First-principles data

Within PBEsol+D3(BJ), Sn₂SbI [P3m1, no. 156] is found to have a unit cell volume (4 atoms) of 143.3 Å³ and a volume per atom of 35.83 Å³. Within PET-MAD-S 1.6 (machine-learned potential), In₂Al₃GaAs₆ [C2, no. 5] is found to have a unit cell volume of 591.0 Å³, a number of formula units Z of 2 and a volume per atom of 24.63 Å³. Within DFT (LDA), MgMnTe2 [P3m1] (remark: not the ground state) is found to have a unit cell volume (4 atoms) of 124.7 Å³. InAlSb₂ [R3m, no. 160] was studied in hybrid DFT (HSE06), where its unit cell volume (hexagonal axes) equals 770.9 Å³ and its number of formula units Z equals 6. Within r²SCAN+rVV10, CrWSiO₈ [C222₁, no. 20] is found to have a unit cell volume (44 atoms) of 677.6 Å³. PdCrTaO₆ [P4₂nm, no. 102] was studied in r²SCAN+U, where its unit cell volume equals 194.2 Å³ and its number of formula units Z equals 2. Within DFT (r2SCAN), NaLi₃Mg₄Sb₄O₁₆ [I4̄2d, no. 122] is found to have a unit cell volume of 1292 Å³, a number of atoms in the cell of 112 and a volume per atom of 11.54 Å³. TiPdGe [Pnma, no. 62] was studied in PET-OMat-S (machine-learned potential), where its unit cell volume (12 atoms) equals 189.2 Å³. Sc₂Cd [P6₃/mmc, no. 194] was studied in r²SCAN+rVV10, where its unit cell volume (Z = 2) equals 135.4 Å³. Hf₄WC₅ [R3̄m, no. 166] was studied in MACE-MPA-0 (machine-learned potential), where its unit cell volume (hexagonal axes, 30 atoms) equals 361.5 Å³. W2Ti2Ge3Si5 [P4mm] was studied in DFT (LDA), where its unit cell volume equals 167.1 Å³ and its number of formula units Z equals 1. CaEuZn₃Ge₆ [Cmcm, no. 63] was studied in PBE+U, where its unit cell volume equals 902.4 Å³ and its number of formula units Z equals 4. Within r²SCAN+rVV10, Pb₂LaTaO₆ [R3̄, no. 148] is found to have a unit cell volume (hexagonal axes, 30 atoms) of 460.0 Å³. Within DFT (r2SCAN), Ni₇O₈ [Fm3̄m, no. 225] is found to have a unit cell volume of 562.8 Å³, a number of atoms in the cell of 60 and a volume per atom of 9.380 Å³. rocksalt GaP [Fm3̄m, no. 225] was studied in HISS, where its unit cell volume equals 131.6 Å³ and its number of atoms in the cell equals 8. Within DFT (PBE), IrO₂ [P4₂/mnm, no. 136] (remark: doubtful) is found to have a unit cell volume (6 atoms) of 65.75 Å³ and a volume per atom of 10.96 Å³. Mg₂Ga₃ [R3̄m, no. 166] was studied in DFT (r2SCAN), where its unit cell volume (hexagonal axes) equals 283.2 Å³ and its number of formula units Z equals 3. CsSnBrI₂ perovskite [P4/mmm, no. 123] was studied in DFT (PBEsol), where its unit cell volume (5 atoms) equals 219.7 Å³. La2CuPN [P21/m] was studied in DFT (r2SCAN), where its unit cell volume equals 200.5 Å³, its number of atoms in the cell equals 10 and its volume per atom equals 20.05 Å³. Tl₂S [R3, no. 146] was studied in r²SCAN+D4, where its unit cell volume (hexagonal axes, 81 atoms) equals 2398 Å³ and its volume per atom equals 29.61 Å³. Within HISS, BaSiSe₃ [C2/m, no. 12] is found to have a unit cell volume of 578.9 Å³, a number of atoms in the cell of 20 and a volume per atom of 28.94 Å³. Cs₂Au₃Zn₃ [P3m1, no. 156] was studied in r²SCAN+rVV10, where its unit cell volume equals 228.0 Å³ and its number of formula units Z equals 1. Within rev-vdW-DF2, MgCuO₂ [I4mm, no. 107] is found to have a unit cell volume (Z = 2) of 107.3 Å³. Within DFT (r2SCAN), GaSn4 [C2/m] is found to have a unit cell volume of 519.6 Å³ and a number of formula units Z of 4. Within DFT (LDA), BaAl₂O₄ [C2, no. 5] (remark: doubtful) is found to have a unit cell volume of 401.7 Å³ and a number of atoms in the cell of 28. Within DFT (LDA), BaCuSeF [P4/nmm] is found to have a unit cell volume of 152.8 Å³ and a number of atoms in the cell of 8. Hf₂ZrTi₃In₂ [Fmmm, no. 69] was studied in DFT (PBEsol), where its unit cell volume equals 614.9 Å³ and its number of atoms in the cell equals 32. LiMgAs [F4̄3m, no. 216] was studied in PET-OMat-S (machine-learned potential), where its unit cell volume equals 239.1 Å³ and its number of formula units Z equals 4. Within DFT (PBE), SnSi3C2Ge2 [Cmm2] is found to have a unit cell volume (16 atoms) of 267.3 Å³ and a volume per atom of 16.70 Å³. cubic BaSnO₃ [Pm3̄m, no. 221] was studied in SevenNet-l3i5 (machine-learned potential), where its unit cell volume equals 73.43 Å³ and its number of formula units Z equals 1. Within DFT (r2SCAN), NpBr₄ [I4₁/amd, no. 141] is found to have a unit cell volume (20 atoms) of 635.9 Å³ and a volume per atom of 31.80 Å³. Within DFT (PBE), URuAl [P6̄2m, no. 189] is found to have a unit cell volume (Z = 3) of 164.6 Å³.